[LDA] HfTe2 in P-3m1, #164: unit cell volume = 82.20 Å³, number of formula units Z = 1
[r2SCAN+U+rVV10] CsGeVI6 in C2, #5: unit-cell volume = 810.5 Å³, number of formula units Z = 2
[r2SCAN+rVV10] RhPtBi4 in P2_1/c, #14: volume of the conventional unit cell (Z = 2) = 298.1 Å³
[r²SCAN] BaZnIn in P-6m2, #187: volume of the unit cell (Z = 1) = 93.78 Å³, volume per atom = 31.26 Å³
[MACE-MPA-0 (machine-learned potential)] Na3MoO3F3 in R3, #146: conventional cell volume (hexagonal axes, 30 atoms) = 425.7 Å³
[LAK] Ca2Ti2O5 in P4/mmm, #123: unit cell volume (9 atoms) = 111.8 Å³
[revTPSS] MoAs in Cmcm, #63: conventional cell volume (Z = 4) = 129.8 Å³
[r²SCAN] RhNi4 in I4/mmm, #139: unit cell volume = 113.3 Å³, number of atoms in the cell = 10
[HSE] Mg2B3 in C2/m (remark: doubtful: the cell's symmetry or starting geometry may have kept it from a lower structure): cell volume V (Z = 2) = 135.7 Å³
[SCAN] Ti2Ru5OsAl4 in P-3m1, #164: unit cell volume = 162.1 Å³, number of formula units Z = 1, volume per atom = 13.51 Å³
[r²SCAN] Hf2Ni2GaAs in I-42d, #122: volume of the unit cell = 395.3 Å³, number of atoms in the cell = 24
[EAM (force field)] CuAl3 in Cmmm, #65: volume of the conventional unit cell = 124.1 Å³, number of formula units Z = 2
[GGA-PBE] Tl2MnSnTe4 in I-42m, #121: cell volume V = 537.4 Å³, number of atoms in the cell = 16
[MACE-MPA-0 (machine-learned potential)] Hf2PbC MAX phase: cell volume = 143.0 Å³, number of atoms in the cell = 8
[r2SCAN+D3(BJ)-ATM+SOC] TaNb2N3 in R32, #155: cell volume V (hexagonal axes, 18 atoms) = 193.8 Å³, volume per atom = 10.77 Å³
[r²SCAN] Ta3Mn2 in P4/mmm, #123: unit-cell volume (10 atoms) = 149.5 Å³
[HSE] Ti2PdSb3 in P-4m2, #115: unit cell volume = 120.0 Å³, number of atoms in the cell = 6
[r²SCAN] AcAuPb in P6_3mc, #186: unit cell volume (6 atoms) = 177.8 Å³
[PBE+D3] CuPt-ordered InP0.5As0.5: unit cell volume (hexagonal axes) = 331.7 Å³, number of atoms in the cell = 12, volume per atom = 27.64 Å³
[B3LYP] Ga32O47S in C2, #5: unit cell volume (Z = 2) = 1611 Å³
[PET-OMat-S (machine-learned potential)] Cu2NiAlTe4 in I-42m, #121: unit cell volume (16 atoms) = 418.2 Å³
[r2SCAN+U] MnPaF6 in R-3, #148: cell volume V (hexagonal axes) = 457.4 Å³, number of formula units Z = 3
[r²SCAN] Pb2HfTiO6 in I4mm: unit-cell volume (20 atoms) = 265.4 Å³
[PET-OMat-S (machine-learned potential)] K2Cd2Cl3I3 in P-4m2, #115: cell volume V (10 atoms) = 390.9 Å³